| crystal | space group | theory | remark | magnetic moment [μB per formula unit] |
|---|---|---|---|---|
| Sr2CoMnO5 | P4/mmm, tetragonal | DFT (r2SCAN) | the magnetic order is undecided | 1.00 |